DFT results

Crystal; Space group; System; experiment; Functional; Remark; Result
Na2GeCl4; Cmmm; -; -; r2SCAN; -; "direction-averaged hole mass m_h (harmonic mean) 2.151 m_e; maximum zone-centre phonon frequency ω_max of the modelled cell 222.3 cm-1"
tetragonal TmBi2O4Br; P4/mmm; calculated at 300 K; -; r2SCAN; -; "median group velocity v_g of the heat carriers in the direction of maximum thermal conductivity 2.0 km/s; κ-weighted median phonon lifetime for transport along the most conductive direction 15 ps"
WZ AlAs; -; uniaxially strained by +1% along [0001]; unstrained AlAs (F-43m): smallest direct gap = 2.9 eV (300 K); GW (G₀W₀@PBE); -; calculated direct gap E_g,dir 2.517 eV
orthorhombic YMgPt2Ga4; Amm2; -; -; r2SCAN; -; "closest Pt–Ga contact distance 2.57 Å; closest Mg–Pt contact distance 2.79 Å; closest Y–Pt contact distance 2.81 Å"
orthorhombic Ni2P; Pnma; -; -; r2SCAN; -; "450 nm reflectance 44 %; 550 nm reflectance 49 %; 633 nm reflectance 52 %; 650 nm reflectance 53 %"
tetragonal SrMg2Sn2O7; I4/mmm; -; -; r2SCAN; -; "mean Sr Bader volume 17.2 Å^3; mean Mg Bader volume 4.6 Å^3; mean Sn Bader volume 9.3 Å^3; mean O Bader volume 14.2 Å^3"
monoclinic Ba3Sn2Sb2; C2/m; 119Sn Mössbauer spectroscopy; -; r2SCAN+rVV10; -; "Sn IS vs. CaSnO3 or SnO2 2.20 mm/s; quadrupole splitting ΔE_Q of Sn 1.10 mm/s; tin electric field gradient (V_zz) -12.9 ×10²¹ V/m²; tin electric field gradient (EFG) asymmetry parameter 0.43"
tetragonal ZnAt2; P42/nmc; -; -; r2SCAN + spin-orbit coupling; -; "VB spin splitting 0.00 meV; coefficient α of the SOC-induced valence-band spin splitting 0.00 eV Å; conduction-band spin splitting 0.00 meV; spin-splitting coefficient α_CB 0.00 eV Å"
In(SeO3)(OH); P-1; -; -; r2SCAN; -; bulk modulus 42 GPa
Si24H56BiI9N4; P-1; -; -; r2SCAN; -; lowest zone-center optical phonon frequency (negative if imaginary) 14.03 cm-1
glassy La–Hf–Sr–O (24.4 at.% La, 8 at.% Hf, 7.6 at.% Sr and 60.1 at.% O); -; -; -; r2SCAN+rVV10; a learned potential made the glass; "mass density 6.461 g cm⁻³; modulus of elasticity in tension 78.216 GPa; average cation CN 6.224; average nearest-neighbor bond length 2.406 Å; formation energy per atom -3.595 eV/atom"
hexagonal InTe; P-6m2; calculated at 300 K; -; r2SCAN+rVV10; -; "median group velocity v_g of the heat carriers in the direction of maximum thermal conductivity 1.2 km/s; κ-weighted median phonon lifetime for transport along the most conductive direction 49 ps"
2H-WS2; P63/mmc; C on S's site next to Mo on W's site; -; HSE06; -; "binding energy (> 0 is attractive) for (C_S–Mo_W)^{0} formed from C_S^{0} + Mo_W^{0} -0.02 eV; binding energy (> 0 is attractive) for (C_S–Mo_W)^{-} formed from C_S^{-} + Mo_W^{0} -0.04 eV; binding energy (> 0 is attractive) for (C_S–Mo_W)^{2-} formed from C_S^{2-} + Mo_W^{0} -0.07 eV"
cubic NiRh3 (221); Pm-3m; -; -; r2SCAN; -; E_surf 2.32 J/m^2
amorphous Co57B22P21; -; -; -; r2SCAN; a learned potential made the glass; "mass density 7.216 g cm⁻³; mean number of nearest neighbours 10.6; average nearest-neighbor bond length 2.330 Å; formation energy per atom -0.148 eV/atom"
cubic Rh2ZnGa; Fm-3m; -; -; r2SCAN; -; "gallium 4p occupation number per atom 2.3; centre of gravity of the occupied Ga 4p states with respect to the Fermi energy -4.00 eV"